DFT results

r2SCAN+U predicts that Pd2Ni4O9 [P-3c1] has a saturation magnetisation μ_0M_s of 0.47 T and a spin polarization at the Fermi level of 100 %.
r2SCAN+U predicts that MnInF6 [P-1] has a saturation magnetisation μ_0M_s of 0.43 T.